compound; space group; case; functional; remark; result
Sc2ZrAgO; P4/mmm; -; r²SCAN; metallic, and in good metals electrons carry most of the heat; "ratio of bulk to shear moduli (K/G) 1.57; longitudinal sound velocity vL 6.20 km s⁻¹; transverse speed of sound 3.64 km s⁻¹; Debye sound velocity vD 4.04 km s⁻¹; Debye temperature (ΘD) 467 K; κph,min 1.1 W/m-K"
GdLu2H3O3; I-4m2; -; PBEsol, at the ground state's structure; -; estimated depth of the Ce³⁺ 5d level below the conduction band edge 0.73 eV
NaDyCu6O8; Pm-3; -; r²SCAN+U; 4f levels left out; calculated VBM–CBM gap 0.86 eV
TaWGeSi3; P4mm; -; LDA; -; electronic DOS in a window of about ±0.4 eV centered on the Fermi energy 0.242 states/eV per atom
Li3MoO4; Pc; -; r²SCAN+U; -; net magnetization 0.12 μ_B/atom
amorphous Si–N (42.9 at.% Si and 57.1 at.% N); -; point defect Br_i, mean over sites; HSE; "this method failed its lab check in oxides; a learned potential made the glass"; effective U for charge state 0 -0.11 eV
CaSnB; P-6m2; -; r²SCAN; -; "absolute value of eQV_zz/h at the boron nucleus 0.078 MHz; frequency of the uppermost B NQR line 0.039 MHz; EFG Vzz (Sn) -1.22 ×10²¹ V/m²; EFG asymmetry parameter η at the Sn site 0.00"
Ti2S; P63/mmc; -; PBEsol+DMFT; -; "largest screened d-shell local moment in the paramagnetic phase 0.114 Bohr magnetons; largest equal-time local magnetic moment of any d shell 1.616 Bohr magnetons; mass enhancement m*/m 1.200"
CePaSe2; R-3m; -; r²SCAN; -; "magnitude of ms(Ce) with SOC 1.05 Bohr magnetons; magnitude of ms(Pa) with SOC 0.98 Bohr magnetons; net spin magnetisation including spin-orbit coupling 0.16 μB per formula unit"
Na4CeY3S8; R-3m; -; r²SCAN shifted to the HSE06 gap; -; "long-wavelength refractive index 2.05; optical dielectric constant 4.20; refractive index at 589 nm 2.11; birefringence Δn at long wavelengths 0.093; optical birefringence at 589 nm 0.106; Abbe number 25"
SrPd4Cu2Ga; R-3m; -; r²SCAN; -; "free-carrier plasma energy without interband screening 4.18 eV; minimum Drude plasma frequency over polarization directions 3.18 eV; LSPR quality factor −ε′/ε″ (λ = 633 nm) 0.45; fraction of incident sunlight absorbed by an opaque specimen 37 %; visible light transmittance of a 10 nm film 33 %; spectral width of the hyperbolic regime 0.00 eV"
CsAuF4; Immm; electron carriers; HSE06+SOC; -; "absolute Seebeck coefficient S(T = 900 K) at doping level N = 1e+18 cm⁻³ -790 uV/K; absolute Seebeck coefficient S(T = 900 K) at doping level N = 1e+19 cm⁻³ -591 uV/K; absolute Seebeck coefficient S(T = 900 K) at doping level N = 1e+20 cm⁻³ -392 uV/K; absolute Seebeck coefficient S(T = 900 K) at doping level N = 1e+21 cm⁻³ -190 uV/K"
Co2NiCuAl4; P4mm; point defect Mn_Co (site 2 of 2), 1 in 8; GGA-PBEsol; -; electronic DOS in a window of about ±0.4 eV centered on the Fermi energy 0.452 states/eV per atom
Sr3YFeN4; P21/m; -; r²SCAN; the magnetic order is undecided; net magnetization 0.00 μ_B/atom
Fe2MnPt; Fm-3m; -; PBEsol+SOC; -; net magnetization 2.33 μ_B/atom
Zn3BeSe4; P-43m; point defect Se_Zn; HSE; further charges may be stable; "E(+1/+2) - E_VBM 0.23 eV; E_CBM - E(+1/+2) 2.76 eV; E(0/+1) - E_VBM 0.64 eV; E_CBM - E(0/+1) 2.35 eV; E(−2/0) - E_VBM 1.94 eV; E_CBM - E(−2/0) 1.05 eV"